Simulation summary

NaTlNpS3 (P21/m); r²SCAN+rVV10; cohesive energy per atom 4.35 eV atom⁻¹; crystal density 6.21 g cm⁻³; formation energy with SOC -1.380 eV atom⁻¹
BaAg3S3 (P63/m); r²SCAN+rVV10; principal EFG component Vzz at the S site -6.34 ×10²¹ V/m²; S quadrupolar asymmetry parameter ηQ 0.61; modulus of the sulfur nuclear quadrupole coupling e²Qq/h 10.6 MHz; highest NQR transition frequency for S 5.63 MHz